{"compound": "SrIrGeSi2", "space_group": "I4mm", "method": "r2SCAN meta-GGA", "L*": 78, "a*": 1, "CIE b*": 10, "chroma in the CIE L*a*b* colour space": 10}
{"compound": "Pt4In", "space_group": "I4/m", "method": "r2SCAN meta-GGA", "L*": 85, "a*": -1, "CIE b*": 5, "chroma in the CIE L*a*b* colour space": 5}
{"compound": "Yb2Pd2Cd", "space_group": "P4/mbm", "method": "r2SCAN meta-GGA", "L*": 84, "a*": -5, "CIE b*": 12, "chroma in the CIE L*a*b* colour space": 13}
{"compound": "RhPd6Ag", "space_group": "P4/mmm", "method": "r2SCAN meta-GGA", "L*": 87, "a*": 1, "CIE b*": 2, "chroma in the CIE L*a*b* colour space": 3}
{"compound": "Y2Cu4Ga3Sn", "space_group": "P-4m2", "method": "r2SCAN meta-GGA", "L*": 77, "a*": -1, "CIE b*": 5, "chroma in the CIE L*a*b* colour space": 5}
{"compound": "La4MgIn12", "space_group": "Im-3m", "method": "r2SCAN meta-GGA", "L*": 86, "a*": -1, "CIE b*": 5, "chroma in the CIE L*a*b* colour space": 5}
{"compound": "Ti2Rh5P", "space_group": "Pbam", "method": "r2SCAN meta-GGA", "L*": 79, "a*": 1, "CIE b*": -4, "chroma in the CIE L*a*b* colour space": 4}
{"compound": "Pr4As3", "space_group": "I-43d", "method": "r²SCAN+rVV10", "L*": 67, "a*": 0.00, "CIE b*": 3, "chroma in the CIE L*a*b* colour space": 3}
{"compound": "BiSn2Te3", "space_group": "Immm", "method": "r²SCAN+rVV10", "L*": 89, "a*": 1, "CIE b*": -2, "chroma in the CIE L*a*b* colour space": 2}
{"compound": "HfRhPdZn", "space_group": "F-43m", "method": "r2SCAN meta-GGA", "L*": 67, "a*": 10, "CIE b*": -4, "chroma in the CIE L*a*b* colour space": 11}
{"compound": "Zr5Bi3S", "space_group": "P63/mcm", "method": "r2SCAN meta-GGA", "L*": 76, "a*": 3, "CIE b*": 5, "chroma in the CIE L*a*b* colour space": 6}
{"compound": "Pd6AgAs", "space_group": "C2/m", "method": "r2SCAN meta-GGA", "L*": 81, "a*": 1, "CIE b*": 5, "chroma in the CIE L*a*b* colour space": 5}
{"compound": "Sn3As4", "space_group": "C2/m", "method": "r²SCAN+rVV10", "L*": 78, "a*": 2, "CIE b*": -1, "chroma in the CIE L*a*b* colour space": 3}
{"compound": "NdNiSn", "space_group": "Pnma", "method": "r2SCAN meta-GGA", "L*": 72, "a*": 2, "CIE b*": -2, "chroma in the CIE L*a*b* colour space": 2}
{"compound": "Ni5Ir", "space_group": "Cmmm", "method": "r2SCAN meta-GGA", "L*": 86, "a*": 2, "CIE b*": 0.00, "chroma in the CIE L*a*b* colour space": 2}
{"compound": "NbMnGa2", "space_group": "P4/mmm", "method": "r2SCAN meta-GGA", "L*": 77, "a*": 2, "CIE b*": 6, "chroma in the CIE L*a*b* colour space": 7}